## 2H-GaSb
r2SCAN results
unit cell volume (Z = 2): 115.3 Å³

## LaAsS (Pnma)
PBEsol results
unit cell volume (12 atoms): 275.9 Å³